Ba$_{2}$YAlSe$_{5}$ [P$\bar{1}$] was studied in r2SCAN+rVV10, where its hull distance equals 0.0 meV per atom, its cohesive energy E$_{c}$ equals 4.94 eV per atom and its volumetric mass density equals 4.97 g/cc.
Cs$_{2}$ScInBr$_{6}$ [R$\bar{3}$] was studied in r2SCAN+rVV10, where its hull distance equals 34 meV per atom, its cohesive energy E$_{c}$ equals 3.51 eV per atom and its volumetric mass density equals 4.09 g/cc.
Na3EuF7 [Cm] was studied in r2SCAN, where its hull distance equals 34 meV per atom, its cohesive energy E$_{c}$ equals 4.10 eV per atom and its volumetric mass density equals 3.73 g/cc.
Within r2SCAN, MoO$_{3}$ [Pc] is found to have a hull distance of 15 meV per atom, a cohesive energy E$_{c}$ of 5.59 eV per atom and a volumetric mass density of 4.40 g/cc. As measured, MoO3 (rhombic, Pnma) has a cohesive energy of 5.5367 eV per atom (0 K) and a density of 4.7 g/cm³.